Simulation summary

With r²SCAN+U, we obtain for tetragonal Ni2O5S (I41/amd, No. 141) a magnetization M of 0.00 μB per atom.